Computed values

Formula  Symmetry  Method  Remark  Calculated E_g [eV]  measured
1T-HfS2  P-3m1  HSE06 hybrid DFT  -  1.94  band gap 1.96 eV
monoclinic Na3TbTm2Te6  C2/m  HSE06 hybrid DFT  4f levels left out  1.81  -
RhGeTe  Pbca  HSE06 hybrid DFT  -  0.66  -
Ba4LaNb3O12  Fmm2  r2SCAN meta-GGA  -  0.00  -